Simulation summary

Within SevenNet-l3i5 (machine-learned potential), TiZn3Zr2 in P4/mmm, No. 123 (remark: doubtful: it relaxed to a cell whose proportions differ from the given one's by over 8%) is found to have a unit cell volume (6 atoms) of 106.1 Å³ and a volume per atom of 17.68 Å³.

Within DFT-PBE, Hg2Te3Zn in Imm2, No. 44 is found to have a volume of the unit cell of 411.5 Å³, a number of formula units Z of 2 and a volume per atom of 34.29 Å³.

Within optPBE-vdW, Hf2CrIr in P4/mmm is found to have a volume of the unit cell (Z = 1) of 68.52 Å³.

Within DFT-r2SCAN, NiCuIn4 in P4/mmm is found to have a unit cell volume (6 atoms) of 120.5 Å³ and a volume per atom of 20.08 Å³.

Within DFT-HSE06, Ba7Cu24MgO32 in Fmm2, No. 42 is found to have a unit cell volume of 3776 Å³ and a number of formula units Z of 4.

Within DFT-r2SCAN, Rh6VZr in P4/mmm, No. 123 is found to have a volume of the conventional unit cell of 114.5 Å³, a number of formula units Z of 1 and a volume per atom of 14.31 Å³.

Within SevenNet-l3i5 (machine-learned potential), Cd2InNaS4 in I-42m, No. 121 is found to have a cell volume V of 427.3 Å³, a number of atoms in the cell of 16 and a volume per atom of 26.71 Å³.

Within DFT-HSE06, Mg2Pd3Sn in P-3m1, No. 164 is found to have a unit cell volume of 98.86 Å³ and a number of formula units Z of 1.